DFT results

PdPtAuBi in F-43m; HSE06; calculated band gap 0.00 eV
Ca₂IrCuN in P4/mmm; r2SCAN; mean Bader charge (Ca) 1.38 e; mean Bader charge (Ir) -0.45 e; mean Bader charge (Cu) -0.93 e; mean Bader charge (N) -1.39 e
HfPtSSe₃ in P3m1, +1.5% biaxial strain in the (0001) plane; rVV10; volume 23.9 Å³ per atom
Rb₂MnCrS₄ in Fddd; HSE06; calculated band gap 1.90 eV